| compound | symmetry | system | functional | result |
|---|---|---|---|---|
| rhombohedral Pt3Cu2Al2 | R3m | Ag dopant on a Pt site (AgPt) (next to 3 Al, 3 Cu and 6 Pt), Ag doping level: 16.7% | WC | density of states within about 0.4 eV of the Fermi level 0.436 states/eV per atom |
| breyite (CaSiO3) | - | - | HSE06 hybrid DFT | calculated band gap 6.59 eV |
| hexagonal KSnSb | P6_3mc | p-type carriers | HSE06 + spin-orbit coupling | highest power factor over relaxation time (with a coefficient of at least 100 microvolt per K, 300 K) 2.9 ×10¹⁰ W/(m K² s) |
| CsRbSnCl6 | P312 | - | r2SCAN + spin-orbit coupling | valence spin splitting 25 meV; conduction spin splitting 0.00 meV |